According to GGA-PBEsol, tetragonal FePt<sub>2</sub>Ga (I4/mmm) has a magneto-crystalline anisotropy energy (MAE) per volume (positive values favour an easy axis) of -7.514 MJ/m³, a local orbital moment on the most magnetic species of 0.021 Bohr magnetons, a Voigt-Reuss-Hill Poisson ratio ν<sub>VRH</sub> of 0.352, a v<sub>L</sub> (polycrystal) of 4.529 km/s, a polycrystalline shear wave velocity of 2.163 km/s and a Debye temperature (elastic) of 301.1 K.
According to r2SCAN+rVV10, triclinic Cr<sub>2</sub>RuS<sub>5</sub> (P-1) has a largest site-resolved magnetic moment of 2.56 Bohr magnetons and a lowest energy among non-FM spin configurations, referenced to FM of -73 meV per magnetic atom.
According to r²SCAN, tetragonal Hf<sub>2</sub>Pd<sub>9</sub>Pt (P4/mmm) has a V/N of 15.6 A^3/atom.
At the mBEEF level, ZrTi3Pd12 (P4/mmm) (remark: doubtful: the average over energy may be far from the value at the Fermi level itself, and can even change the other way) shows a density of states N(E) averaged over approximately E<sub>F</sub> ± 0.4 eV of 0.681 states/eV per atom.
According to r2SCAN+rVV10, hexagonal Sr<sub>6</sub>PtSb<sub>2</sub> (P-62m) has a ⟨q<sub>Bader</sub>⟩(Sr) of 1.24 e, a ⟨q<sub>Bader</sub>⟩(Pt) of -3.09 e and a ⟨q<sub>Bader</sub>⟩(Sb) of -2.16 e.
According to HSE06+SOC, electron carriers in orthorhombic Mg<sub>2</sub>AlTaN<sub>4</sub> (Pmn2<sub>1</sub>) has an absolute Seebeck coefficient S(T = 900 K) at doping level N = 1e+18 cm⁻³ of -676 uV/K, an absolute Seebeck coefficient S(T = 900 K) at doping level N = 1e+19 cm⁻³ of -478 uV/K, an absolute Seebeck coefficient S(T = 900 K) at doping level N = 1e+20 cm⁻³ of -287 uV/K and an absolute Seebeck coefficient S(T = 900 K) at doping level N = 1e+21 cm⁻³ of -126 uV/K.
According to GGA-PBEsol, rhombohedral RbLaSe<sub>2</sub> (R-3m) has an elastic modulus C<sub>33</sub> of 52.59 GPa, an elastic modulus C<sub>44</sub> of 20.37 GPa, a Voigt-Reuss-Hill Poisson ratio ν<sub>VRH</sub> of 0.259, a v<sub>L</sub> (polycrystal) of 3.567 km/s, a polycrystalline shear wave velocity of 2.033 km/s and a Debye temperature (elastic) of 209.7 K.
According to r²SCAN, tetragonal LaCrMnC<sub>2</sub> (I-4m2) (remark: metallic, and in good metals electrons carry most of the heat) has a B/G of 1.82, a longitudinal elastic wave velocity (v<sub>l</sub>) of 5.79 km/s, a S-wave velocity V<sub>S</sub> of 3.26 km/s, an average acoustic velocity of 3.63 km/s, a Θ<sub>D</sub> of 457 K and a glass limit of κ<sub>lat</sub> of 1.2 W/(m K).
At the r2SCAN+rVV10 level, tetragonal Ca<sub>2</sub>Eu<sub>2</sub>BiAsO (I4mm) shows a site-resolved magnetic moment (Bi) of -0.06 Bohr magnetons and a site-resolved magnetic moment (As) of -0.07 Bohr magnetons.
According to r2SCAN+rVV10, Na3Mg2UTe6 (#12) (at a temperature of 300 K) has a cubic-to-harmonic force ratio in percent at classical thermal displacements of 23, a % of heat-carrying phonon scattering from 4ph processes of 10 and a coherence contribution to lattice thermal conductivity in percent of 13.
At the r²SCAN level, Sc3Au2Zn (P4/mmm) shows an imaginary part of the interband dielectric function at 3 eV of 8.7 and an imaginary part of the interband dielectric function at 5 eV of 7.8.
At the r²SCAN level, hexagonal Hf<sub>3</sub>Zr<sub>3</sub>MnSb<sub>2</sub> (P-62m) shows a Mn spin moment magnitude (with SOC) of 2.82 Bohr magnetons.
At the r2SCAN+DMFT at 600 K with a fixed double counting level, Mn3B4 (Immm) (double counting: fixed, bands: r2scan, kelvin: 600) shows a magnetic-ion share of the DMFT DOS at the gap edge where that share is smaller (0 if gapless or if a wide band sets the gap) of 0.00 %.
According to r2SCAN+rVV10, monoclinic C<sub>6</sub>H<sub>4</sub>Cl<sub>2</sub>CuN<sub>2</sub> (P2<sub>1</sub>/c) has a principal component of the electric field gradient at the copper site of -13.3 ×10²¹ V/m², an electric field gradient asymmetry η at the copper nucleus of 0.26, a Cu NQCC (absolute value) of 70.6 MHz and a highest zero-field quadrupole resonance frequency of the Cu nuclei of 35.7 MHz.
According to r²SCAN, tetragonal Ba<sub>3</sub>LaCd<sub>4</sub> (P4/mmm) has a barium 5p occupation number per atom of 6.0, an E<sub>F</sub>-referenced center of mass of the occupied Ba 5p partial DOS of -14.24 eV, a lanthanum 5d occupation number per atom of 2.8, an E<sub>F</sub>-referenced center of mass of the occupied La 5d partial DOS of -1.32 eV, a lanthanum 4f occupation number per atom of 0.1 and an E<sub>F</sub>-referenced center of mass of the occupied La 4f partial DOS of -0.73 eV.
According to r2SCAN+rVV10, the bcc tungsten(100)/cubic MgSe<sub>2</sub>(100) interface has a smallest cross-interface atomic separation of 2.47 Å and an interfacial dipole of 0.385 eV.
At the r2SCAN+U+rVV10 level, CsPbFe2Br8 (Cm) shows a cesium 5p occupation number per atom of 6.0, an occupied Cs 5p band center relative to the valence band maximum of -7.25 eV, a lead 6s occupation number per atom of 2.0, an occupied Pb 6s band center relative to the valence band maximum of -6.86 eV, a lead 6p occupation number per atom of 1.4 and an iron 3d occupation number per atom of 6.1.
According to r2SCAN shifted to the HSE06 gap+SOC, Rb3LaBi2S6 (C2/m) has a RI (long-wavelength limit) of 2.57, a clamped-ion dielectric permittivity ε(∞) of 6.59, a refractive index at a wavelength of 589 nm of 2.90, a Δn (long-wavelength limit) of 0.225, a Δn(589 nm) of 0.360 and an optical absorption edge at 1 μm⁻¹ (direct transitions only) of 2.53 eV.
According to GGA-PBEsol, tetragonal MgAg<sub>2</sub>F<sub>8</sub> (I422) (remark: doubtful) has an effective mass of electrons of 1.77 m_e.
At the r²SCAN level, orthorhombic Hf<sub>2</sub>CuN (Cmcm) shows an unscreened Drude plasma frequency ħω_p of 3.56 eV, a minimum Drude plasma frequency over polarization directions of 2.70 eV, a lowest-energy plasmon of 15.85 eV, a negative of the ratio of the real to the imaginary part of the permittivity at 633 nm of 0.08, an α<sub>s</sub> (opaque sample) of 44 % and a fraction of daylight transmitted by a 10-nm-thick film of 26 %.
At the HSE level, rhombohedral ordered In<sub>1.5</sub>Ga<sub>0.5</sub>O<sub>3</sub> (R-3) shows a calculated direct gap E<sub>g</sub>^dir of 3.12 eV, a calculated band gap in the presence of spin-orbit coupling of 3.03 eV, a density of 6.97 g/cc and an energy relative to competing phases of 26 meV/atom.
At the r2SCAN+rVV10 level, monoclinic CsSn<sub>5</sub>Cl<sub>11</sub> (C2/m) shows a calculated band gap of 2.86 eV.
At the GGA-PBEsol level, monoclinic Pd<sub>5</sub>Ag (C2/m) (+2% (001) biaxial strain) shows a density of states N(E) averaged over approximately E<sub>F</sub> ± 0.2 eV of 1.725 states/eV per atom, a strain energy per atom of 10.56 meV/atom and a direction-averaged in-plane stress σ<sub>ip</sub> (positive for tension) of 5.408 GPa.
At the r²SCAN level, orthorhombic Ca<sub>3</sub>Ga<sub>2</sub>P<sub>4</sub> (Pnnm) shows a conduction-band Fröhlich electron–phonon coupling constant of 0.789, an E<sub>b</sub> (electron polaron) of 29 meV, an effective mass of the electron polaron of 0.43 m_e, a dimensionless Fröhlich hole–phonon coupling constant of 0.710, a hole-polaron binding energy E<sub>b</sub> of 26 meV and a h⁺ polaron eff. mass of 0.46 m_e.